When perovskite CaMoO3 is calculated with derived from the RPA on the spins' coupling (on r2SCAN+U's orbitals), the lead of the best antiparallel order over parallel spins by the RPA is 136 meV per magnetic atom.